DFT results

At the r2SCAN + SOC level, Hf2Pt2InSb (I-42d) (remark: The undoped crystal's own electrons and holes change the coefficient by 10 μV/K or more up to 10¹⁸ per cm³ at 900 K, and the second set's often at heavier doping and lower temperature too. Those values hang on the gap, and on giving electrons and holes the same relaxation time. HSE06 gives these bands a gap of 1.10 eV) shows a undoped Seebeck coefficient with scattering by density of states (600 K) of 199 μV/K and a undoped Seebeck coefficient with scattering by density of states (900 K) of 94 μV/K.
At the r²SCAN level, Ba6Rh2PdAu (R3) shows a shear modulus of 8.8 GPa, a Young's modulus of 23.6 GPa, a Poisson ratio of 0.35, a density of 5.69 g/cm³, a hydrostatic bulk modulus of 25.4 GPa and a universal anisotropy index of 0.20.